{"formula": "KPb₂SbCl₈", "sg": "P2/m, No. 10", "xc": "r2SCAN+rVV10", "V_zz at the K nucleus [×10²¹ V/m²]": 1.21, "asymmetry parameter of the electric field gradient at K": 0.18, "absolute value of eQV_zz/h at the potassium nucleus [MHz]": 1.76, "highest ν_NQR(K) [MHz]": 0.886, "V_zz at the Pb nucleus [×10²¹ V/m²]": -9.20, "asymmetry parameter of the electric field gradient at Pb": 0.69}
{"formula": "Na₂Li₂SrBi₂", "sg": "R3̄m, No. 166", "xc": "r2SCAN+rVV10", "V_zz at the Bi nucleus [×10²¹ V/m²]": 13.0, "asymmetry parameter of the electric field gradient at Bi": 0.00, "absolute value of eQV_zz/h at the bismuth nucleus [MHz]": 132, "highest ν_NQR(Bi) [MHz]": 22.0}
{"formula": "Y₈RhAu₂", "sg": "C2/m, No. 12", "xc": "r2SCAN meta-GGA", "V_zz at the Rh nucleus [×10²¹ V/m²]": -4.51, "asymmetry parameter of the electric field gradient at Rh": 0.39}
{"formula": "Ca₃FeScSi₃O₁₂", "sg": "Ia3̄, No. 206", "xc": "r2SCAN+U", "V_zz at the Ca nucleus [×10²¹ V/m²]": -3.39, "asymmetry parameter of the electric field gradient at Ca": 0.34, "absolute value of eQV_zz/h at the calcium nucleus [MHz]": 3.34, "highest ν_NQR(Ca) [MHz]": 0.707, "V_zz at the Fe nucleus [×10²¹ V/m²]": 2.76, "asymmetry parameter of the electric field gradient at Fe": 0.00}
{"formula": "ZrNb₂B₆", "sg": "P6/mmm, No. 191", "xc": "r2SCAN meta-GGA", "V_zz at the Zr nucleus [×10²¹ V/m²]": 3.23, "asymmetry parameter of the electric field gradient at Zr": 0.00, "absolute value of eQV_zz/h at the zirconium nucleus [MHz]": 13.8, "highest ν_NQR(Zr) [MHz]": 4.13, "V_zz at the Nb nucleus [×10²¹ V/m²]": 5.40, "asymmetry parameter of the electric field gradient at Nb": 0.00}
{"formula": "Ca₂CrNi₃P₄", "sg": "P4̄m2, No. 115", "xc": "r2SCAN meta-GGA", "V_zz at the Ca nucleus [×10²¹ V/m²]": 0.45, "asymmetry parameter of the electric field gradient at Ca": 0.28, "absolute value of eQV_zz/h at the calcium nucleus [MHz]": 0.448, "highest ν_NQR(Ca) [MHz]": 0.095, "V_zz at the Cr nucleus [×10²¹ V/m²]": -1.36, "asymmetry parameter of the electric field gradient at Cr": 0.00}
{"formula": "SrFe₃Cl₁₂", "sg": "R3c, No. 161", "xc": "r2SCAN+U+rVV10", "V_zz at the Sr nucleus [×10²¹ V/m²]": -2.01, "asymmetry parameter of the electric field gradient at Sr": 0.00, "absolute value of eQV_zz/h at the strontium nucleus [MHz]": 14.8, "highest ν_NQR(Sr) [MHz]": 2.47, "V_zz at the Fe nucleus [×10²¹ V/m²]": -3.14, "asymmetry parameter of the electric field gradient at Fe": 0.44}
{"formula": "Gd5In3O", "sg": "I4/mcm", "xc": "r2SCAN meta-GGA", "V_zz at the O nucleus [×10²¹ V/m²]": -0.04, "asymmetry parameter of the electric field gradient at O": 0.37, "absolute value of eQV_zz/h at the oxygen nucleus [MHz]": 0.026, "highest ν_NQR(O) [MHz]": 0.008}
{"formula": "Y₂NiGa₁₀", "sg": "I4/mmm, No. 139", "xc": "r2SCAN meta-GGA", "V_zz at the Y nucleus [×10²¹ V/m²]": 2.88, "asymmetry parameter of the electric field gradient at Y": 0.00}
{"formula": "Cs₃AcPu₂Te₆", "sg": "C2/m, No. 12", "xc": "r2SCAN+rVV10", "V_zz at the Ac nucleus [×10²¹ V/m²]": 8.37, "asymmetry parameter of the electric field gradient at Ac": 0.11}
{"formula": "Sc₂Co₃Ga₅", "sg": "Ibam, No. 72", "xc": "r2SCAN meta-GGA", "V_zz at the Sc nucleus [×10²¹ V/m²]": 3.88, "asymmetry parameter of the electric field gradient at Sc": 0.13, "absolute value of eQV_zz/h at the scandium nucleus [MHz]": 20.6, "highest ν_NQR(Sc) [MHz]": 4.42}
{"formula": "Rb₂WF₆", "sg": "P3̄m1, No. 164", "xc": "r2SCAN+U", "V_zz at the F nucleus [×10²¹ V/m²]": 7.98, "asymmetry parameter of the electric field gradient at F": 0.32}
{"formula": "NaSr₃BiO₆", "sg": "R3̄c, No. 167", "xc": "r2SCAN meta-GGA", "V_zz at the Na nucleus [×10²¹ V/m²]": -0.78, "asymmetry parameter of the electric field gradient at Na": 0.00, "absolute value of eQV_zz/h at the sodium nucleus [MHz]": 1.95, "highest ν_NQR(Na) [MHz]": 0.975, "V_zz at the Sr nucleus [×10²¹ V/m²]": -4.57, "asymmetry parameter of the electric field gradient at Sr": 0.27}
{"formula": "Sr₆CuSb₂", "sg": "P6̄2m, No. 189", "xc": "r2SCAN+rVV10", "V_zz at the Cu nucleus [×10²¹ V/m²]": 4.05, "asymmetry parameter of the electric field gradient at Cu": 0.00, "absolute value of eQV_zz/h at the copper nucleus [MHz]": 21.5, "highest ν_NQR(Cu) [MHz]": 10.8, "V_zz at the Sb nucleus [×10²¹ V/m²]": 0.16, "asymmetry parameter of the electric field gradient at Sb": 0.00}
{"formula": "TlBa₂RuO₆", "sg": "C2/m, No. 12", "xc": "r2SCAN meta-GGA", "V_zz at the Ru nucleus [×10²¹ V/m²]": 0.34, "asymmetry parameter of the electric field gradient at Ru": 0.50, "absolute value of eQV_zz/h at the ruthenium nucleus [MHz]": 3.77, "highest ν_NQR(Ru) [MHz]": 1.08}
{"formula": "Hf₂Co", "sg": "Pnma, No. 62", "xc": "r2SCAN meta-GGA", "V_zz at the Co nucleus [×10²¹ V/m²]": 3.44, "asymmetry parameter of the electric field gradient at Co": 0.53, "absolute value of eQV_zz/h at the cobalt nucleus [MHz]": 34.9, "highest ν_NQR(Co) [MHz]": 7.27}
{"formula": "La2RhAs2", "sg": "P63/mmc", "xc": "r2SCAN+rVV10", "V_zz at the La nucleus [×10²¹ V/m²]": -3.36, "asymmetry parameter of the electric field gradient at La": 0.00, "absolute value of eQV_zz/h at the lanthanum nucleus [MHz]": 16.7, "highest ν_NQR(La) [MHz]": 3.58, "V_zz at the Rh nucleus [×10²¹ V/m²]": 6.20, "asymmetry parameter of the electric field gradient at Rh": 0.00}
{"formula": "Ta₅WAs₂", "sg": "Immm, No. 71", "xc": "r2SCAN meta-GGA", "V_zz at the W nucleus [×10²¹ V/m²]": -5.45, "asymmetry parameter of the electric field gradient at W": 0.12, "V_zz at the As nucleus [×10²¹ V/m²]": -1.84, "asymmetry parameter of the electric field gradient at As": 0.25, "absolute value of eQV_zz/h at the arsenic nucleus [MHz]": 13.8, "highest ν_NQR(As) [MHz]": 6.98}
{"formula": "MnH₂Te₂", "sg": "C2/m, No. 12", "xc": "r2SCAN+rVV10", "V_zz at the Mn nucleus [×10²¹ V/m²]": -0.82, "asymmetry parameter of the electric field gradient at Mn": 0.10, "absolute value of eQV_zz/h at the manganese nucleus [MHz]": 6.52, "highest ν_NQR(Mn) [MHz]": 1.95, "V_zz at the H nucleus [×10²¹ V/m²]": 3.22, "asymmetry parameter of the electric field gradient at H": 0.00}
{"formula": "MnCo₃", "sg": "I4/mmm, No. 139", "xc": "r2SCAN meta-GGA", "V_zz at the Mn nucleus [×10²¹ V/m²]": -0.60, "asymmetry parameter of the electric field gradient at Mn": 0.00, "absolute value of eQV_zz/h at the manganese nucleus [MHz]": 4.82, "highest ν_NQR(Mn) [MHz]": 1.44}
{"formula": "YPd₅Si₂", "sg": "Immm, No. 71", "xc": "r2SCAN meta-GGA", "V_zz at the Y nucleus [×10²¹ V/m²]": -4.24, "asymmetry parameter of the electric field gradient at Y": 0.64, "V_zz at the Si nucleus [×10²¹ V/m²]": 3.02, "asymmetry parameter of the electric field gradient at Si": 0.01}
{"formula": "Sc(SH)S", "sg": "Cmc2₁, No. 36", "xc": "r2SCAN+rVV10", "V_zz at the Sc nucleus [×10²¹ V/m²]": 1.04, "asymmetry parameter of the electric field gradient at Sc": 0.07, "absolute value of eQV_zz/h at the scandium nucleus [MHz]": 5.53, "highest ν_NQR(Sc) [MHz]": 1.18, "V_zz at the H nucleus [×10²¹ V/m²]": 2.09, "asymmetry parameter of the electric field gradient at H": 0.02}
{"formula": "Y₂Rh₅Zn₂Sn", "sg": "P4/mbm, No. 127", "xc": "r2SCAN meta-GGA", "V_zz at the Y nucleus [×10²¹ V/m²]": -4.68, "asymmetry parameter of the electric field gradient at Y": 0.20, "V_zz at the Zn nucleus [×10²¹ V/m²]": -4.68, "asymmetry parameter of the electric field gradient at Zn": 0.27, "absolute value of eQV_zz/h at the zinc nucleus [MHz]": 13.8, "highest ν_NQR(Zn) [MHz]": 4.08}
{"formula": "YScSbTe", "sg": "R3m, No. 160", "xc": "r2SCAN+rVV10", "V_zz at the Sb nucleus [×10²¹ V/m²]": 2.25, "asymmetry parameter of the electric field gradient at Sb": 0.00, "absolute value of eQV_zz/h at the antimony nucleus [MHz]": 29.5, "highest ν_NQR(Sb) [MHz]": 8.85, "V_zz at the Te nucleus [×10²¹ V/m²]": 0.98, "asymmetry parameter of the electric field gradient at Te": 0.00}
{"formula": "CoSnAs", "sg": "Pmn2₁, No. 31", "xc": "r2SCAN meta-GGA", "V_zz at the Co nucleus [×10²¹ V/m²]": 7.21, "asymmetry parameter of the electric field gradient at Co": 0.94, "absolute value of eQV_zz/h at the cobalt nucleus [MHz]": 73.2, "highest ν_NQR(Co) [MHz]": 14.2, "V_zz at the Sn nucleus [×10²¹ V/m²]": -17.8, "asymmetry parameter of the electric field gradient at Sn": 0.08}
{"formula": "Sc₂Co₂Ga₃", "sg": "C2/m, No. 12", "xc": "r2SCAN meta-GGA", "V_zz at the Sc nucleus [×10²¹ V/m²]": -2.83, "asymmetry parameter of the electric field gradient at Sc": 0.27, "absolute value of eQV_zz/h at the scandium nucleus [MHz]": 15.0, "highest ν_NQR(Sc) [MHz]": 3.20, "V_zz at the Co nucleus [×10²¹ V/m²]": 2.92, "asymmetry parameter of the electric field gradient at Co": 0.90}
{"formula": "Ca₂Cu₃In", "sg": "Fmmm, No. 69", "xc": "r2SCAN meta-GGA", "V_zz at the In nucleus [×10²¹ V/m²]": 12.2, "asymmetry parameter of the electric field gradient at In": 0.11, "absolute value of eQV_zz/h at the indium nucleus [MHz]": 229, "highest ν_NQR(In) [MHz]": 38.1}
{"formula": "Sc3MgZn8", "sg": "P3m1", "xc": "r2SCAN meta-GGA", "V_zz at the Mg nucleus [×10²¹ V/m²]": -0.23, "asymmetry parameter of the electric field gradient at Mg": 0.00, "absolute value of eQV_zz/h at the magnesium nucleus [MHz]": 1.12, "highest ν_NQR(Mg) [MHz]": 0.336}
{"formula": "C13H19NO", "sg": "Cc", "xc": "r2SCAN+rVV10", "V_zz at the O nucleus [×10²¹ V/m²]": -16.3, "asymmetry parameter of the electric field gradient at O": 0.98, "absolute value of eQV_zz/h at the oxygen nucleus [MHz]": 10.1, "highest ν_NQR(O) [MHz]": 2.68, "V_zz at the N nucleus [×10²¹ V/m²]": -7.18, "asymmetry parameter of the electric field gradient at N": 0.05}
{"formula": "Ca(ClO4)2·4H2O", "sg": "P-1", "xc": "r2SCAN+rVV10", "V_zz at the Ca nucleus [×10²¹ V/m²]": -3.15, "asymmetry parameter of the electric field gradient at Ca": 0.58, "absolute value of eQV_zz/h at the calcium nucleus [MHz]": 3.10, "highest ν_NQR(Ca) [MHz]": 0.642}
{"formula": "NbRhIn", "sg": "Immm", "xc": "r2SCAN meta-GGA", "V_zz at the In nucleus [×10²¹ V/m²]": -6.35, "asymmetry parameter of the electric field gradient at In": 0.54, "absolute value of eQV_zz/h at the indium nucleus [MHz]": 118, "highest ν_NQR(In) [MHz]": 19.3}
{"formula": "Sr₂CuGe₂O₇", "sg": "P4̄2₁m, No. 113", "xc": "r2SCAN meta-GGA", "V_zz at the Sr nucleus [×10²¹ V/m²]": -7.77, "asymmetry parameter of the electric field gradient at Sr": 0.11, "absolute value of eQV_zz/h at the strontium nucleus [MHz]": 57.3, "highest ν_NQR(Sr) [MHz]": 9.54, "V_zz at the Cu nucleus [×10²¹ V/m²]": -20.7, "asymmetry parameter of the electric field gradient at Cu": 0.00}